- ordered RuSi0.5Ge0.5 (space group P-3m1, #164), 3 + 3 superlattice: PET-MAD-S 1.6 (machine-learned potential) volume per atom 13.0 Å³ per atom